Calculated properties

Compound & Symmetry & System & Functional & Remark & Thermopower at 900 K for a doping level of 1e+18 cm⁻³ [μV/K] & Thermopower at 900 K for a doping level of 1e+19 cm⁻³ [μV/K] & Thermopower at 900 K for a doping level of 1e+20 cm⁻³ [μV/K] & Thermopower at 900 K for a doping level of 1e+21 cm⁻³ [μV/K] \\
\hline
C14H6AgN7O3 & Cm, monoclinic & conduction-band electrons & r2SCAN with spin–orbit coupling & The undoped crystal's own electrons and holes change the coefficient by 10 μV/K or more up to 10¹⁸ per cm³ at 900 K, and the second set's often at heavier doping and lower temperature too. Those values hang on the gap, and on giving electrons and holes the same relaxation time. r2SCAN usually makes a gap too narrow. HSE06 gives these bands a gap of 2.79 eV & -765 & -582 & -384 & -180 \\